{"compound": "Sc2Ni3Ge5", "space_group": "Cmc21", "method": "r²SCAN, harmonic", "r2SCAN ratio of the top to the bottom of the first phonon gap (1 if gapless)": 1, "phonon zero-point energy computed with the r2SCAN functional [meV atom⁻¹]": 32.4, "vibrational contribution to the entropy at 298 K using the r²SCAN functional [J/(mol K)]": 321}
{"compound": "barium scandium vanadium oxide (Ba2ScVO6)", "space_group": "Fm-3m", "method": "r²SCAN", "vib. entropy (50 K) [J/(mol K)]": 17, "vib. entropy (100 K) [J/(mol K)]": 61, "vib. entropy (200 K) [J/(mol K)]": 152, "vib. entropy (298 K) [J/(mol K)]": 227, "vib. entropy (600 K) [J/(mol K)]": 383, "vib. entropy (1000 K) [J/(mol K)]": 506}
{"compound": "Y-Mg-Ir compound YMg4Ir", "space_group": "Pmma", "method": "r²SCAN", "E_hull [meV atom⁻¹]": 42, "E_coh [eV per atom]": 3.33, "total density of states (TDOS) at E_F [per eV per atom]": 0.53, "γ_bare [mJ/(mol K²)]": 7.44, "calculated density [g/cc]": 4.74, "formation energy per atom including spin-orbit coupling [eV per atom]": -0.307}
{"compound": "SrGaF6", "space_group": "Fm-3m", "method": "r²SCAN", "E_hull [meV atom⁻¹]": 187, "E_coh [eV per atom]": 4.13, "total density of states (TDOS) at E_F [per eV per atom]": 1.35, "γ_bare [mJ/(mol K²)]": 25.36, "calculated density [g/cc]": 2.85}
{"compound": "calcium nickel ruthenium germanide (CaNiRuGe2)", "space_group": "I-4m2", "method": "r²SCAN, harmonic, at constant volume", "harmonic heat capacity C_V at 298 K (r2SCAN) [J/(mol K)]": 116.0}
{"compound": "YSc4In15", "space_group": "P4/mmm", "method": "r²SCAN", "E_hull [meV atom⁻¹]": 1, "E_coh [eV per atom]": 3.23, "total density of states (TDOS) at E_F [per eV per atom]": 0.46, "γ_bare [mJ/(mol K²)]": 21.4, "calculated density [g/cc]": 7.17}
{"compound": "Gd-Y-Au compound GdY3Au4", "space_group": "Pm", "method": "r²SCAN", "E_hull [meV atom⁻¹]": 10, "E_coh [eV per atom]": 4.69, "total density of states (TDOS) at E_F [per eV per atom]": 0.75, "γ_bare [mJ/(mol K²)]": 14.24, "calculated density [g/cc]": 10.49, "formation energy per atom including spin-orbit coupling [eV per atom]": -0.968}
{"compound": "potassium yttrium ruthenium oxide (K2YRuO6)", "space_group": "Fm-3m", "method": "PET-OMAD-S (machine-learned potential)", "lowest q = 0 optical phonon frequency ν_opt (minus sign if imaginary) [cm⁻¹]": 92.88, "α_V/3 (300 K) [10⁻⁶/K]": 7.034, "thermodynamic Grüneisen parameter γ_th at 300 K": 1.023, "constant-pressure heat capacity at 300 K [J/(mol K)]": 205.2, "entropy at 298.15 K [J/(mol K)]": 232.1}